## SnAl2InSe6 [C2/c]
r2SCAN+rVV10 results
V/N: 25 Å³ per atom

## Ga2AuAgBa [Imm2]
r2SCAN results
CIELAB lightness L*: 84
CIELAB a*: 4
CIELAB b*: 5
colour coordinate C* (CIELAB): 6